Cu2CdSiTe4 (Aem2) / BEEF-vdW / unit cell volume 958.1 Å³ / number of atoms in the cell 32
BaTa2V2O11 (Cm) / r²SCAN / unit cell volume 501.8 Å³ / number of formula units Z 2
GaB5P3As3 (P3m1) / GGA-PBEsol / unit cell volume 165.0 Å³ / number of atoms in the cell 12
Sc2Cd2O (P-3m1) / r2SCAN+rVV10 / unit cell volume 86.55 Å³ / number of atoms in the cell 5
Ag4CuAuTa2Te8 (I-4m2) / PET-OMat-S (machine-learned potential) / unit cell volume (Z = 2) 1040 Å³
Ni2C (I4/mcm) / GGA-PBEsol / unit cell volume (12 atoms) 101.4 Å³
Ga4PAs2Sb (Pmm2) / GFN1-xTB (tight binding) / unit cell volume 197.9 Å³ / number of formula units Z 1
Sn4S3Te (Cmmm) / GGA-PBEsol / unit cell volume 408.1 Å³ / number of formula units Z 2 / volume per atom 25.51 Å³
Mo2CrRuN4 (P3m1) / r²SCAN / unit cell volume 76.09 Å³ / number of atoms in the cell 8 / volume per atom 9.511 Å³
SiGeC3 (Cm) / MACE-MPA-0 (machine-learned potential) / unit cell volume 208.4 Å³ / number of formula units Z 4
GaAlNSb (Pm) / r²SCAN / unit cell volume 146.2 Å³ / number of atoms in the cell 8 / volume per atom 18.28 Å³
La5HgTe4 (I4/m) / r2SCAN+rVV10 / unit cell volume (20 atoms) 672.2 Å³
Eu2Y3S6 (C2/m) / r²SCAN / unit cell volume (22 atoms) 547.8 Å³
NiNp3O10 (P-1) / r²SCAN / unit cell volume (14 atoms) 195.9 Å³
Ti2AlC MAX phase (P63/mmc) / HSE06+D3 / unit cell volume 104.8 Å³ / number of formula units Z 2 / volume per atom 13.10 Å³
aluminium phosphide (P42/mnm) / PET-OMat-S (machine-learned potential) / unit cell volume (Z = 4) 174.8 Å³